## AlMgNiRu (F-43m)
r²SCAN results
cell volume V: 210.7 Å³
number of atoms in the cell: 16

## Ga (Fm-3m)
PBE results
unit cell volume: 75.96 Å³
number of atoms in the cell: 4

## La4P2SbTe (P2/m)
PET-OMAD-S (machine-learned potential) results
volume of the conventional unit cell (8 atoms): 240.1 Å³

## Au3Ga (Imm2)
r²SCAN results
volume of the conventional unit cell (Z = 2): 139.2 Å³